DFT results

When MgHgP2O7 (space group P-1) is calculated with DFT-r2SCAN, the nearest neighbours (P–O) is 1.51 Å, the nearest neighbours (Mg–O) is 2.05 Å and the nearest neighbours (Hg–O) is 2.17 Å.
When ReHgNaO4 (space group Cmcm) is calculated with r2SCAN+rVV10, the nearest neighbours (Re–O) is 1.72 Å, the nearest neighbours (Na–O) is 2.29 Å and the nearest neighbours (Hg–O) is 3.12 Å.
When NbFrSe3 (space group P6_3mc) is calculated with r2SCAN+rVV10, the nearest neighbours (Nb–Se) is 2.44 Å and the nearest neighbours (Fr–Se) is 3.82 Å.
When ScTiTaO6 (space group P42nm) is calculated with DFT-r2SCAN, the nearest neighbours (Ti–O) is 1.96 Å, the nearest neighbours (Ta–O) is 1.97 Å and the nearest neighbours (Sc–O) is 2.08 Å.
When Cr4OF11 (space group P1) is calculated with r2SCAN+U, the nearest neighbours (Cr–O) is 1.78 Å and the nearest neighbours (Cr–F) is 1.90 Å.
When C16H14F2O3S (space group P1) is calculated with r2SCAN+rVV10, the nearest neighbours (C–H) is 1.08 Å, the nearest neighbours (C–F) is 1.35 Å, the nearest neighbours (C–C) is 1.38 Å, the nearest neighbours (C–O) is 1.41 Å and the nearest neighbours (O–S) is 1.49 Å.
We ran DFT-r2SCAN on NiErSi3 (space group Cmmm) and found that its nearest neighbours (Ni–Si) is 2.24 Å and its nearest neighbours (Er–Si) is 2.95 Å.
When ZnK4P2S8 (space group P-1) is calculated with r2SCAN+rVV10, the nearest neighbours (P–S) is 2.02 Å, the nearest neighbours (Zn–S) is 2.35 Å and the nearest neighbours (K–S) is 3.07 Å.